First-principles data

Task: estimate the HISS result for Pb2ZnSeTe2 in I4/mmm, tetragonal.
Answer: computed band gap 0.6 eV

Task: estimate the HSE06 hybrid DFT result for C2H3KN8O2 in P-1, triclinic.
Answer: computed band gap 3.7 eV

Task: estimate the r2SCAN meta-GGA result for Mn5Ga12 in Amm2.
Answer: computed band gap 0.0 eV

Task: estimate the r2SCAN meta-GGA result for Bi2HfF11 in Ibam, orthorhombic.
Answer: computed band gap 0.0 eV

Task: estimate the HSE06 hybrid DFT result for Pb2PtO4 in Pbam, orthorhombic.
Answer: computed band gap 1.4 eV

Q: What does HSE06 hybrid DFT give for BaNpTiO6 in P-31c, trigonal?
A: The computed band gap is 3.5 eV.

Task: estimate the HSE06 hybrid DFT result for BaRhTeO6 in P312, trigonal.
Answer: computed band gap 2.1 eV

Q: What does r²SCAN+D3(BJ) give for WSeTe in C2/m, monoclinic (C2/m atomic arrangement with 65% mixed pairs)?
A: The computed band gap is 1.0 eV.

Task: estimate the HSE06 hybrid DFT result for CuCrTiS4 in Ima2, orthorhombic.
Answer: computed band gap 0.3 eV

Task: estimate the r2SCAN meta-GGA result for TaVMoRu in P4mm (+1.5% biaxial strain in the (100) plane, other dimensions held).
Answer: computed band gap 0.0 eV

Q: What does r²SCAN+D4 give for LiAgF2 in P63/mmc?
A: The computed band gap is 2.2 eV.

Q: What does PBE0 give for Zn2Ti3O8 in P-1, triclinic?
A: The computed band gap is 5.5 eV.